Calculations on AuCoS2 in R-3m, No. 166 with SevenNet-l3i5 (machine-learned potential) yield a lowest zone-centre optic mode frequency (negative when imaginary) of 77.70 1/cm.
With PBEsol, we obtain for GaN in R3m, No. 160 ((0001)-plane biaxial strain: +0.8%) a lowest zone-centre optic mode frequency (negative when imaginary) of 87.46 1/cm, a direction-averaged optical dielectric constant of 6.050, a direction-averaged n(0) of 2.460 and a ne − no of 0.001. Experiment gives unstrained GaN (P63mc) an electronic permittivity of 5.35 and a refractive index of 2.32 (at 1550 nm).
With PBEsol, we obtain for Y2SnN2 in I4/mmm, No. 139 a lowest zone-centre optic mode frequency (negative when imaginary) of 71.80 1/cm, an ab-plane electron-phonon resistivity at 300 K of 11.87 μΩ cm, a phonon-limited resistivity along the c axis at 300 K of 125.3 μΩ cm, an electron-phonon interaction constant lambda of 0.275 and an electronic MFP λe (T = 300 K) of 14.10 nm.
Calculations on KNO2 in C2, No. 5 with r²SCAN yield a lowest zone-centre optic mode frequency (negative when imaginary) of 84.21 1/cm.
Calculations on Sc2Se in I4/mmm, No. 139 with r²SCAN yield a lowest zone-centre optic mode frequency (negative when imaginary) of 119.2 1/cm.
Calculations on CaTl2O2 in R-3m, No. 166 with LDA yield a lowest zone-centre optic mode frequency (negative when imaginary) of 40.63 1/cm.
Calculations on Mg2Cd4SeTe5 in P3m1, No. 156 with r²SCAN yield a lowest zone-centre optic mode frequency (negative when imaginary) of 19.54 1/cm, an isotropic average of the lattice thermal conductivity tensor at 300 K of 4.029 W/m-K, a 300 K lattice thermal conductivity (LTC) transverse to the c axis of 4.516 W/m-K and a mean κ_lat of the monoisotopic crystal at T = 300 K of 4.105 W/m-K.
With MACE-MPA-0 (machine-learned potential), we obtain for InFeB2O6 in R-3, No. 148 (uniaxially strained by +2% along [11-20], zero transverse strain) (remark: not the ground state) a lowest zone-centre optic mode frequency (negative when imaginary) of 161.8 1/cm.
Calculations on A15 V3Pt with MACE-MPA-0 (machine-learned potential) yield a lowest zone-centre optic mode frequency (negative when imaginary) of 75.80 1/cm.
Calculations on Ta3NbRh4In2 in Amm2, No. 38 (+1.6% biaxial (010) strain at constant perpendicular cell length) with PBEsol yield a lowest zone-centre optic mode frequency (negative when imaginary) of 69.64 1/cm.
Calculations on Ti2VNi in P4/mmm with PBEsol yield a lowest zone-centre optic mode frequency (negative when imaginary) of 168.9 1/cm, an ab-plane electron-phonon resistivity at 300 K of 28.23 μΩ cm, a phonon-limited resistivity along the c axis at 300 K of 43.40 μΩ cm, an electron-phonon interaction constant lambda of 0.733 and an electronic MFP λe (T = 300 K) of 2.496 nm.
With PBEsol, we obtain for InAl2NAs2 in Imm2 (-2.25% biaxial strain in the (100) plane) a lowest zone-centre optic mode frequency (negative when imaginary) of 89.83 1/cm.